Computed values

We ran DFT-HSE06 on RbNiInBr<sub>6</sub> in P312, #149 and found that its computed lowest direct bandgap is 3.88 eV.

We ran mTASK on Ti<sub>3</sub>V<sub>3</sub>C<sub>5</sub>N in P4/mmm, #123 and found that its DOS near E<sub>F</sub> (about ±0.4 eV) is 0.424 states/eV per atom.

We ran r²SCAN+U on BaMnF4 in I41/amd and found that its absolute value of the nuclear quadrupole coupling constant of manganese is 46.9 MHz, its max. NQR freq. (Mn) is 14.1 MHz, its main component V<sub>zz</sub> of the EFG tensor at F is 4.32 ×10²¹ V/m² and its F quadrupolar asymmetry parameter η<sub>Q</sub> is 0.15.

When LaScGa4 in P6/mmm is calculated with DFT-r2SCAN, the E<sub>form</sub> is -0.67 eV/atom.

We ran DFT-HSE06 on Mn2OSe in P3m1 (at 1 GPa) and found that its softest optical mode frequency at q = 0 (negative if unstable) is 60.49 cm^-1.

When LaMg9Zn3 in C2/m is calculated with DFT-r2SCAN, the E<sub>form</sub> is -0.14 eV/atom.

We ran DFT-r2SCAN on NaLiSe in P4<sub>2</sub>/mmc, #131 and found that its E<sub>form</sub> is -1.30 eV/atom.

We ran GAM on Ni substituting for Au (next to 10 Ag and 2 Au) in Au3Ag7 in P-1 (1 in 9) (remark: doubtful: it includes the strain energy of another functional's geometry) and found that its energy of substitution is 0.87 eV.

When the (130) surface plane of ordered Ba<sub>0.75</sub>Sr<sub>0.25</sub>O in Cmmm, #65 (terminated by a half-occupied layer of BaSr over O, from the bulk band edges) is calculated with DFT-HSE06, the surface ionisation energy is 3.06 eV.

We ran DFT-PBEsol on tin monocarbide in Imm2, #44 (on the lattice of GeC) and found that its DOS near E<sub>F</sub> (about ±0.2 eV) is 0.151 states/eV per atom.

We ran r²SCAN+rVV10 on RbTlAgCl<sub>3</sub> in P2<sub>1</sub>/m, #11 and found that its atomic volume is 31.4 Å3/atom.

We ran DFT-r2SCAN on the (10-1) surface plane of Ba<sub>2</sub>V<sub>3</sub>O<sub>9</sub> in P2<sub>1</sub>, #4 (terminated by O (out of BaO) over Ba (out of BaO) and O, from the bulk band edges) and found that its surface ionisation energy is 4.78 eV.

We ran DFT-HSE06 on the (11-20) facet of Nd₃MnAlS₇ in #173 (terminated by Nd over NdS₂, from the bulk band edges) (remark: 4f levels left out) and found that its surface ionisation energy is 4.57 eV.

When the S 2p core level of AlPS4 in P-42c (reference: 2H-TaS2, in space group 194) is calculated with DFT-r2SCAN, the binding energy below the valence band edge is 161.40 eV, the core-level shift is 0.59 eV, the core-level shift excluding final-state screening is -0.57 eV and the final-state contribution to the CLS is 1.16 eV.

We ran r²SCAN+U on Bi<sub>3</sub>V<sub>16</sub>O<sub>32</sub> in P1, #1 and found that its bulk modulus K is 151 GPa.

We ran PET-MAD-S 1.6 (machine-learned potential) on Ag2InAsS4 in Aem2 and found that its E<sub>form</sub> is -0.32 eV/atom.